amorphous SiO2, interstitial Co, mean over sites by hybrid DFT (HSE06) (remark: this method missed its lab check; a learned potential made the glass; HSE06 spreads holes too much in silica) → 0 → +1 charge transition level above the valence band top, atoms fixed in the relaxed structure of charge state 0 2.89 eV, 0 → +1 charge transition level below the conduction band bottom, atoms fixed in the relaxed structure of charge state 0 4.60 eV
amorphous TiO2, Ca on Ti's site, mean over sites by hybrid DFT (HSE06) (remark: this method missed its lab check; a learned potential made the glass) → -1 → -2 charge transition level above the valence band top, atoms fixed in the relaxed structure of charge state -1 2.92 eV, -1 → -2 charge transition level below the conduction band bottom, atoms fixed in the relaxed structure of charge state -1 1.33 eV